Calculated properties

formula & symmetry & system & functional & remark & result & experimental value \\
\hline
Ag2NiRhF8 (10-1) & P2/m, monoclinic & terminated by 2 F, with 2 F and Ag2NiRh beneath & r2SCAN & - & surface formation energy 0.17 J m⁻² & - \\
Cs2GeCl6 & Fm-3m & (110) surface, ending in 2 Cl over Cs2GeCl2, from the bulk band edges & r²SCAN+rVV10 & - & E_vac − E_VBM 7.38 eV & - \\
M'-YbTaO4 & - & - & r2SCAN & - & formation energy -3.36 eV atom⁻¹ & - \\
CoN & F-43m, cubic & - & r2SCAN & - & K_0 198 GPa & - \\
Pt2GeSi2 & P2_1/m, monoclinic & - & r2SCAN & - & ε_1 at 633 nm -1.7; imaginary part of the dielectric function at 633 nm 20 & - \\
Bi2Ge2S5 & P-3m1, trigonal & - & HSE06 with spin–orbit coupling & - & Seebeck coefficient at zero doping and T = 600 K 71 μV K⁻¹ & - \\
Y7RuI12 & R-3, rhombohedral & - & HSE06 & - & theoretical direct gap E_g^dir 0.30 eV & - \\
VW & P2_1/m, monoclinic & - & r2SCAN & - & width of the hyperbolic region 0.00 eV; ⟨ε_2^inter⟩ (800–2500 nm) 34 & - \\
RbO4Br & Pnma, orthorhombic & neutral V_Br, 48-atom simulation cell & HSE06 & - & theoretical largest gap near E_F 1.815 eV; theoretical energy separation between the highest filled and lowest empty states 1.273 eV; total spin moment m_s of the cell 3 μ_B; highest spin moment of any atom 0.584 μ_B & - \\
FrCl8 & C2/m, monoclinic & - & r²SCAN+rVV10 & - & net magnetization 0.00 μB per atom & - \\
BaAgTeF & P4/nmm, tetragonal & conduction electrons & r²SCAN with spin–orbit coupling & - & (S²σ/τ)_max at T = 600 K 21 ×10¹⁰ W/(m K² s); (S²σ/τ)_max at T = 900 K 39 ×10¹⁰ W/(m K² s) & - \\
ScIn & Cmcm, orthorhombic & - & r2SCAN & - & principal EFG component V_zz at the Sc site -2.11 ×10²¹ V/m²; Sc quadrupolar asymmetry parameter η_Q 0.16; magnitude of e²qQ/h at the Sc site 11.2 MHz; highest NQR transition frequency for Sc 2.40 MHz & - \\
NbWO4 & Cmmm, orthorhombic & - & OFR2 & - & density of states N(E) averaged over approximately E_F ± 0.2 eV 0.497 states/eV per atom & - \\
La2MnNi2 & Immm, orthorhombic & - & r²SCAN with spin–orbit coupling & - & lanthanum orbital moment m_orb for the [−0.29 0 1] spin direction -0.003 μ_B & - \\
Sc4PtSi4 (20-1) & C2/m, monoclinic & - & r2SCAN & - & surface formation energy 1.23 J m⁻² & - \\
CsIF & I4/mmm, tetragonal & - & PBE0 & - & theoretical bandgap energy 3.60 eV & - \\
Mg2P2Se6 & R-3, rhombohedral & holes in the valence band & HSE06 with spin–orbit coupling & - & Seebeck coefficient S at T = 600 K and doping concentration 1e+18 cm⁻³ 685 μV K⁻¹; Seebeck coefficient S at T = 600 K and doping concentration 1e+19 cm⁻³ 486 μV K⁻¹; Seebeck coefficient S at T = 600 K and doping concentration 1e+20 cm⁻³ 288 μV K⁻¹; Seebeck coefficient S at T = 600 K and doping concentration 1e+21 cm⁻³ 103 μV K⁻¹ & - \\
RaCl2 & Fm-3m & - & r²SCAN+rVV10 & - & K/μ 2.67; longitudinal sound velocity 3.19 km/s; shear-wave speed c_s 1.59 km/s; average sound velocity 1.79 km/s; θ_Debye 163 K; minimum lattice contribution to the thermal conductivity 0.33 W m⁻¹ K⁻¹ & - \\
PbOsO4 & Cmcm, orthorhombic & - & HSE06 & - & theoretical bandgap energy 0.00 eV & - \\
Ag2SnSe3 & Cmc2_1, orthorhombic & (001)-plane biaxial strain: -4.5% & HSE06 & doubtful: the k-points may have missed a band edge, or a crossing of bands & theoretical bandgap energy 0.54 eV & unstrained Ag2SnSe3 (phase not stated): band gap = 0.84 eV (77 K, photoelectric measurements) \\
AuTlS2 & P4/mbm, tetragonal & Si_Tl, 1 out of 8 & PBEsol & - & substitutional energy 2.45 eV & - \\
TlBe2VF8 & R-3 & - & r²SCAN+U & - & principal EFG component V_zz at the Tl site 9.95 ×10²¹ V/m²; Tl quadrupolar asymmetry parameter η_Q 0.00; principal EFG component V_zz at the Be site -0.38 ×10²¹ V/m²; Be quadrupolar asymmetry parameter η_Q 0.00; magnitude of e²qQ/h at the Be site 0.483 MHz; highest NQR transition frequency for Be 0.242 MHz & - \\
HfS2Cl2 & C2/m, monoclinic & - & r²SCAN+rVV10 & - & effective hole mass 2° away from the [101] direction 0.85 m_0; effective mass of holes in the [10−1] direction 6.7 m_0 & - \\
CaYPt2 & P4/mmm, tetragonal & - & PBEsol with spin–orbit coupling & - & critical temperature for superconductivity with Coulomb parameter μ* = 0.10 0.00 K; critical temperature for superconductivity with Coulomb parameter μ* = 0.16 0.00 K & - \\
SrZr(PO4)2 & P-1, triclinic & O_i, at the defect's most favorable μ limit & r²SCAN with HSE06 band edges & - & defect formation enthalpy with the Fermi energy at midgap 3.07 eV & - \\
Ge3SbTe6 (20-3) & P2_1/m, monoclinic & - & r²SCAN+rVV10 & - & work function Φ 4.59 eV & - \\
CeZnSbO & P4/nmm, tetragonal & - & r2SCAN & - & net magnetization 0.25 μB per atom & - \\
RbAsSe2 & C2/c & - & HSE06 & - & theoretical direct gap E_g^dir 2.43 eV; theoretical E_g (with SOC) 2.37 eV & - \\
CuPbS3 & P2_1/m, monoclinic & - & rev-vdW-DF2 & doubtful: the cell's symmetry or starting geometry may have kept it from a lower structure & density of states N(E) averaged over approximately E_F ± 0.2 eV 0.546 states/eV per atom & - \\
Ca2CrVO7 & Cm, monoclinic & - & r²SCAN+U & - & density of states effective mass for electrons 4.7 m_0; conduction-band effective DOS at 300 K 2.5e+20 cm⁻³; energy separation to the next conduction band of the same spin 1.15 eV; opposite-spin CB edge relative to the overall CB minimum 0.74 eV; hole effective mass m_h* 4.1 m_0; m_h* (DOS) 2.3 m_0 & - \\
YOBr/In2Se3-oct vdW heterojunction & - & - & r²SCAN+rVV10 with HSE06 band edges & this method failed a lab check: barrier for holes & VBO (In2Se3-oct − YOBr) 1.14 eV & - \\
CrTiNbO6 & P4_2nm, tetragonal & - & r²SCAN+U shifted to the HSE06 gap & - & direct absorption onset at α = 1 μm⁻¹ 3.55 eV; theoretical absorption onset energy minus bandgap 0.20 eV; direct absorption onset at α = 10 μm⁻¹ 3.80 eV; absorption coefficient at 589 nm from direct transitions 0.00 per μm; ideal solar cell efficiency for a 0.5 μm thick absorber with direct absorption only 1.1 % & - \\